AM05+U+SOC gives CsVCl3 [P63/mmc] (remark: doubtful; other calculations of this phase find no net moment) a total spin moment of 3.0 μB per formula unit. r2SCAN meta-GGA predicts that Be3Sc4Ge4 [No. 160] has a net moment m per formula unit of 0.00 Bohr magnetons. r2SCAN meta-GGA gives CaAg2GeS4 [P-42m] a net magnetic moment of 0.00 μB/formula unit. r2SCAN meta-GGA gives Cu5Pd3 [No. 229] a net moment m per formula unit of 0.00 Bohr magnetons. GGA-PBE gives AuBO2 [R32] a magnetic moment of 0.00 μB per formula unit. r2SCAN meta-GGA gives delafossite CoCuO2 [No. 166] a total magnetic moment of 0.00 μB/formula unit. r2SCAN meta-GGA gives Ba3NTe [No. 74] (remark: the magnetic order is undecided) a total magnetic moment of 0.93 μB per formula unit. N12 predicts that FePd8CuNi [Cm] (remark: another spin order may be lower) has a total spin moment of 6.1 μB per formula unit. r2SCAN meta-GGA predicts that Ga3ZnCuNa [No. 12] has a magnetic moment of 0.00 μB per formula unit. r2SCAN meta-GGA predicts that NiNa6B4O10 [No. 2] (remark: another spin order may be lower) has a net magnetic moment of 2.00 μB/formula unit. r²SCAN+rVV10 predicts that Hg(OH)F [P212121] has a magnetic moment per formula unit of 0.00 μB. r2SCAN meta-GGA predicts that Be2ZnO3 [No. 44] has a magnetic moment per formula unit of 0.00 μB. r²SCAN+rVV10 gives SnIn9Te6 [No. 87] a net moment per formula unit of 0.00 μB. r2SCAN meta-GGA gives Zr2TcRu [Fm-3m] a net moment of 0.00 μB/formula unit. r2SCAN meta-GGA predicts that BaZn(CO3)2 [R-3] has a magnetic moment per formula unit of 0.00 μB. r2SCAN meta-GGA predicts that BeZr4N2 [No. 63] has a magnetic moment of 0.00 μB/formula unit.